{"compound": "orthorhombic Ca3Zn2S5", "space_group": "Pnma", "system": "compare: mixture", "method": "BEEF-vdW", "formation energy in BEEF-vdW [eV per atom]": -1.638, "spread of the formation energy over BEEF-vdW's ensemble [eV per atom]": 0.176, "spread of the energy above the mixture of its competing phases [meV per atom]": 11, "share of the ensemble in which it lies below the mixture of its competing phases [%]": 0.00}